Formula & Space group & Theory & Result \\
\hline
Ti$_{3}$Rh$_{5}$ & #55 & DFT-r2SCAN & vibrational entropy (50 K) 18.4 J/(mol K); vibrational entropy (100 K) 76.0 J/(mol K); vibrational entropy (200 K) 180.8 J/(mol K); vibrational entropy (298 K) 252.8 J/(mol K); vibrational entropy (600 K) 387.2 J/(mol K); vibrational entropy (1000 K) 488.0 J/(mol K) \\
RbPdAlF$_{6}$ & #62 & DFT-r2SCAN & vibrational entropy (50 K) 32.4 J/(mol K); vibrational entropy (100 K) 82.8 J/(mol K); vibrational entropy (200 K) 171.0 J/(mol K); vibrational entropy (298 K) 240.3 J/(mol K); vibrational entropy (600 K) 381.6 J/(mol K); vibrational entropy (1000 K) 492.3 J/(mol K) \\
Li$_{3}$Zn$_{2}$SbO$_{6}$ & #12 & DFT-r2SCAN & vibrational entropy (100 K) 49 J/(mol K); vibrational entropy (200 K) 145 J/(mol K); vibrational entropy (298 K) 230 J/(mol K); vibrational entropy (600 K) 414 J/(mol K); vibrational entropy (1000 K) 560 J/(mol K) \\
CaTa2O6 & Pnma & DFT-r2SCAN & vibrational entropy (50 K) 10.8 J/(mol K); vibrational entropy (100 K) 40.5 J/(mol K); vibrational entropy (200 K) 110.7 J/(mol K); vibrational entropy (298 K) 171.9 J/(mol K); vibrational entropy (600 K) 306.0 J/(mol K); vibrational entropy (1000 K) 414.9 J/(mol K) \\
Bi$_{4}$SnSe$_{7}$ & #164 & r2SCAN+rVV10 & vibrational entropy (50 K) 102 J/(mol K); vibrational entropy (100 K) 247 J/(mol K); vibrational entropy (200 K) 433 J/(mol K); vibrational entropy (298 K) 550 J/(mol K); vibrational entropy (600 K) 756 J/(mol K); vibrational entropy (1000 K) 908 J/(mol K) \\
La2ZnPtO6 & R-3 & DFT-r2SCAN & vibrational entropy (50 K) 23 J/(mol K); vibrational entropy (100 K) 75 J/(mol K); vibrational entropy (200 K) 170 J/(mol K); vibrational entropy (298 K) 245 J/(mol K); vibrational entropy (600 K) 400 J/(mol K); vibrational entropy (1000 K) 523 J/(mol K) \\
DyP$_{5}$ & #11 & DFT-r2SCAN & vibrational entropy (50 K) 12.0 J/(mol K); vibrational entropy (100 K) 42.0 J/(mol K); vibrational entropy (200 K) 102.0 J/(mol K); vibrational entropy (298 K) 148.8 J/(mol K); vibrational entropy (600 K) 244.2 J/(mol K); vibrational entropy (1000 K) 318.6 J/(mol K) \\
NbSb$_{3}$O$_{8}$ & #7 & DFT-r2SCAN & vibrational entropy (50 K) 19 J/(mol K); vibrational entropy (100 K) 64 J/(mol K); vibrational entropy (200 K) 161 J/(mol K); vibrational entropy (298 K) 244 J/(mol K); vibrational entropy (600 K) 424 J/(mol K); vibrational entropy (1000 K) 570 J/(mol K) \\
Ag$_{3}$GeSe$_{2}$S$_{2}$ & #5 & DFT-r2SCAN & vibrational entropy (50 K) 68.8 J/(mol K); vibrational entropy (100 K) 145.6 J/(mol K); vibrational entropy (200 K) 255.2 J/(mol K); vibrational entropy (298 K) 328.8 J/(mol K); vibrational entropy (600 K) 464.0 J/(mol K); vibrational entropy (1000 K) 564.8 J/(mol K) \\
Sr$_{5}$Sn$_{3}$ & #140 & DFT-r2SCAN & vibrational entropy (50 K) 71.2 J/(mol K); vibrational entropy (100 K) 174.4 J/(mol K); vibrational entropy (200 K) 301.6 J/(mol K); vibrational entropy (298 K) 379.2 J/(mol K); vibrational entropy (600 K) 517.6 J/(mol K); vibrational entropy (1000 K) 619.2 J/(mol K) \\
LiYSeS & #160 & DFT-r2SCAN & vibrational entropy (50 K) 11.2 J/(mol K); vibrational entropy (100 K) 41.2 J/(mol K); vibrational entropy (200 K) 94.0 J/(mol K); vibrational entropy (298 K) 130.0 J/(mol K); vibrational entropy (600 K) 197.6 J/(mol K); vibrational entropy (1000 K) 248.0 J/(mol K) \\
LiNb$_{3}$O$_{8}$ (lithium triniobate) & #15 & DFT-r2SCAN & vibrational entropy (50 K) 11 J/(mol K); vibrational entropy (100 K) 47 J/(mol K); vibrational entropy (200 K) 137 J/(mol K); vibrational entropy (298 K) 217 J/(mol K); vibrational entropy (600 K) 395 J/(mol K); vibrational entropy (1000 K) 540 J/(mol K) \\
BaAu$_{2}$GeSe$_{2}$S$_{2}$ & #5 & r2SCAN+rVV10 & vibrational entropy (50 K) 68.0 J/(mol K); vibrational entropy (100 K) 144.8 J/(mol K); vibrational entropy (200 K) 253.6 J/(mol K); vibrational entropy (298 K) 325.6 J/(mol K); vibrational entropy (600 K) 460.8 J/(mol K); vibrational entropy (1000 K) 561.6 J/(mol K) \\
Ti$_{3}$AlC$_{4}$ & #221 & DFT-r2SCAN & vibrational entropy (50 K) 1.6 J/(mol K); vibrational entropy (100 K) 13.6 J/(mol K); vibrational entropy (200 K) 60.0 J/(mol K); vibrational entropy (298 K) 108.8 J/(mol K); vibrational entropy (600 K) 223.2 J/(mol K); vibrational entropy (1000 K) 319.2 J/(mol K) \\
Ca$_{8}$PtN$_{4}$ & #216 & DFT-r2SCAN & vibrational entropy (50 K) 39 J/(mol K); vibrational entropy (100 K) 110 J/(mol K); vibrational entropy (200 K) 254 J/(mol K); vibrational entropy (298 K) 361 J/(mol K); vibrational entropy (600 K) 573 J/(mol K); vibrational entropy (1000 K) 736 J/(mol K) \\
Mg$_{3}$PdO$_{2}$(BO$_{3}$)$_{2}$ & #12 & DFT-r2SCAN & vibrational entropy (50 K) 4 J/(mol K); vibrational entropy (100 K) 27 J/(mol K); vibrational entropy (200 K) 102 J/(mol K); vibrational entropy (298 K) 181 J/(mol K); vibrational entropy (600 K) 367 J/(mol K); vibrational entropy (1000 K) 528 J/(mol K) \\